crystal & symmetry & system & method & remark & result \\
\hline
triclinic C6H6NO8PrS & P-1 & T = 300 K & r²SCAN+rVV10 & - & a-axis lattice thermal conductivity 2.1 W m⁻¹ K⁻¹; b-axis lattice thermal conductivity 1.9 W m⁻¹ K⁻¹; κL along c 1.8 W m⁻¹ K⁻¹ \\
orthorhombic CoNi2Rh & Ama2 & - & r²SCAN with spin–orbit coupling & - & Co orbital moment for magnetization along the a axis 0.079 μB; orbital moment per Co atom (M ∥ c) 0.074 μB \\
Sc3PtZn2 & P-3m1 & - & PBEsol with spin–orbit coupling & - & intraband plasma frequency Ωp 3.6 eV; square root of the mean-square Fermi velocity 0.34 ×10⁶ m/s; electronic density of states N(EF) for both spin directions 0.77 per eV per atom; λep 0.56; electron-phonon coupling parameter for transport 0.63; energy below which phonons contribute 50% of the transport coupling constant λtr 8.4 meV \\
hexagonal La2O3 & P-3m1 & N on O's site next to a vacancy of O & r2SCAN & a level of N_O–v_O may be missing & (2+/4+) level relative to the valence band maximum 0.97 eV; (1+/2+) level relative to the valence band maximum 1.27 eV; (0/1+) level relative to the valence band maximum 3.11 eV; (1-/0) level relative to the valence band maximum 3.66 eV; (2-/1-) level relative to the valence band maximum 4.32 eV; (3-/2-) level relative to the valence band maximum 4.26 eV \\